monoclinic Y6AsS5 (space group C2/m) by DFT-r2SCAN => energy above hull 1 meV/atom, cohesive energy 5.73 eV/atom, states at Fermi level 0.42 per eV per atom, unenhanced Sommerfeld coefficient 12.0 mJ/(mol K²), density 4.90 g/cm³
trigonal AlSiAsSe (space group P3m1) by r2SCAN+rVV10 => vibrational entropy (50 K) 12.4 J/(mol K), vibrational entropy (100 K) 36.8 J/(mol K), vibrational entropy (200 K) 80.0 J/(mol K), vibrational entropy (298 K) 112.8 J/(mol K), vibrational entropy (600 K) 178.0 J/(mol K), vibrational entropy (1000 K) 227.6 J/(mol K)
cubic Cu3Pd4O12 (space group Im-3) by DFT-r2SCAN => energy above hull 69 meV/atom, cohesive energy 3.74 eV/atom, states at Fermi level 0.38 per eV per atom, unenhanced Sommerfeld coefficient 17.3 mJ/(mol K²), density 6.68 g/cm³
trigonal TiRuAl3 (space group P3m1) by PBEsol+DMFT => electronic heat capacity coefficient γ 5.740 mJ/(mol K²)
tetragonal La2Rh4AuSb3 (space group P-4m2) by DFT-r2SCAN => energy above hull 12 meV/atom, cohesive energy 4.92 eV/atom, states at Fermi level 0.47 per eV per atom, unenhanced Sommerfeld coefficient 11.0 mJ/(mol K²), density 9.75 g/cm³, formation energy with spin-orbit coupling -0.850 eV/atom
TiTaNiSi5 (space group P4/mmm) by PBEsol+DMFT => electronic heat capacity coefficient γ 13.856 mJ/(mol K²)
monoclinic PdPt2F9 (space group C2) by DFT-r2SCAN => isochoric heat capacity (50 K) 65 J/(mol K), isochoric heat capacity (100 K) 136 J/(mol K), isochoric heat capacity (200 K) 215 J/(mol K), isochoric heat capacity (298 K) 251 J/(mol K), isochoric heat capacity (600 K) 286 J/(mol K), isochoric heat capacity (1000 K) 294 J/(mol K)
V2Te9 (space group C2/c) by r2SCAN+rVV10 => isochoric heat capacity (50 K) 135 J/(mol K), isochoric heat capacity (100 K) 209 J/(mol K), isochoric heat capacity (200 K) 253 J/(mol K), isochoric heat capacity (298 K) 264 J/(mol K), isochoric heat capacity (600 K) 272 J/(mol K), isochoric heat capacity (1000 K) 274 J/(mol K)
Cu2AlTe3 (space group Cc) by r2SCAN+rVV10 => energy above hull 6 meV/atom, cohesive energy 3.54 eV/atom, states at Fermi level 0.43 per eV per atom, unenhanced Sommerfeld coefficient 6.06 mJ/(mol K²), density 5.67 g/cm³, formation energy with spin-orbit coupling -0.276 eV/atom
monoclinic Fe2Ni2PdPt2 (space group C2/m) by DFT-r2SCAN => energy above hull 75 meV/atom, cohesive energy 5.05 eV/atom, states at Fermi level 0.83 per eV per atom, unenhanced Sommerfeld coefficient 13.65 mJ/(mol K²), density 13.09 g/cm³, formation energy with spin-orbit coupling -0.172 eV/atom
orthorhombic YPdGa (space group Pnma) by DFT-r2SCAN => isochoric heat capacity (50 K) 29.7 J/(mol K), isochoric heat capacity (100 K) 55.8 J/(mol K), isochoric heat capacity (200 K) 69.3 J/(mol K), isochoric heat capacity (298 K) 72.3 J/(mol K), isochoric heat capacity (600 K) 74.1 J/(mol K), isochoric heat capacity (1000 K) 74.7 J/(mol K)
trigonal Rh2In2Sn (space group P-3m1) by PBEsol+DMFT => electronic heat capacity coefficient γ 5.245 mJ/(mol K²)
Sr2Rh (space group Fm-3m) by DFT-r2SCAN => energy above hull 94 meV/atom, cohesive energy 3.12 eV/atom, states at Fermi level 1.11 per eV per atom, unenhanced Sommerfeld coefficient 7.86 mJ/(mol K²), density 4.78 g/cm³
monoclinic Co2Te3Se (space group C2/m) by r2SCAN+rVV10 => energy above hull 40 meV/atom, cohesive energy 3.56 eV/atom, states at Fermi level 0.49 per eV per atom, unenhanced Sommerfeld coefficient 6.96 mJ/(mol K²), density 7.51 g/cm³, formation energy with spin-orbit coupling -0.194 eV/atom
orthorhombic LuCo5P3 (space group Pnma) by DFT-r2SCAN => energy above hull 0.0 meV/atom, cohesive energy 5.01 eV/atom, states at Fermi level 0.30 per eV per atom, unenhanced Sommerfeld coefficient 6.39 mJ/(mol K²), density 8.81 g/cm³
tetragonal Mg4AgZn (space group I422) by DFT-r2SCAN => isochoric heat capacity (50 K) 42.6 J/(mol K), isochoric heat capacity (100 K) 96.0 J/(mol K), isochoric heat capacity (200 K) 132.0 J/(mol K), isochoric heat capacity (298 K) 141.6 J/(mol K), isochoric heat capacity (600 K) 147.6 J/(mol K), isochoric heat capacity (1000 K) 148.8 J/(mol K)
orthorhombic Pd4Sn (space group Fdd2) by DFT-r2SCAN => energy above hull 57 meV/atom, cohesive energy 4.29 eV/atom, states at Fermi level 0.45 per eV per atom, unenhanced Sommerfeld coefficient 5.25 mJ/(mol K²), density 11.29 g/cm³, formation energy with spin-orbit coupling -0.350 eV/atom
monoclinic Sr2(O2)F2 (space group C2/m) by r2SCAN, harmonic => ratio of the lowest phonon gap's upper edge to its lower (1 if there is no gap) by r2SCAN 2.15, zero-point energy by r2SCAN 46.7 meV per atom, vibrational entropy at 298 K by r2SCAN 157.2 J/(mol K)
orthorhombic ZrGa3Al2 (space group Cmmm) by DFT-r2SCAN => energy above hull 131 meV/atom, cohesive energy 3.81 eV/atom, states at Fermi level 0.41 per eV per atom, unenhanced Sommerfeld coefficient 5.76 mJ/(mol K²), density 5.80 g/cm³
Hf2RhAu6 (space group C2/m) by DFT-r2SCAN => energy above hull 48 meV/atom, cohesive energy 4.77 eV/atom, states at Fermi level 0.35 per eV per atom, unenhanced Sommerfeld coefficient 7.47 mJ/(mol K²), density 17.23 g/cm³, formation energy with spin-orbit coupling -0.497 eV/atom
tetragonal NaCa2Ga2N2F (space group I4/mmm) by a learned potential, harmonic, on a structure that the potential relaxed and DFT didn't => ratio of the lowest phonon gap's upper edge to its lower (1 if there is no gap) by a learned potential 1.07, zero-point energy by a learned potential 47.3 meV per atom, vibrational entropy at 298 K by a learned potential 206.4 J/(mol K)
Zr2Ni6Ga (space group P-3m1) by DFT-r2SCAN => energy above hull 68 meV/atom, cohesive energy 5.10 eV/atom, states at Fermi level 0.54 per eV per atom, unenhanced Sommerfeld coefficient 11.34 mJ/(mol K²), density 8.39 g/cm³
cubic HfFeRuGe (space group F-43m) by DFT-r2SCAN => vibrational entropy (50 K) 6.8 J/(mol K), vibrational entropy (100 K) 32.0 J/(mol K), vibrational entropy (200 K) 82.0 J/(mol K), vibrational entropy (298 K) 118.0 J/(mol K), vibrational entropy (600 K) 184.8 J/(mol K), vibrational entropy (1000 K) 235.2 J/(mol K)
monoclinic FeCo4Ni8 (space group C2/m) by DFT-r2SCAN => energy above hull 35 meV/atom, cohesive energy 4.70 eV/atom, states at Fermi level 0.82 per eV per atom, unenhanced Sommerfeld coefficient 25.2 mJ/(mol K²), density 9.11 g/cm³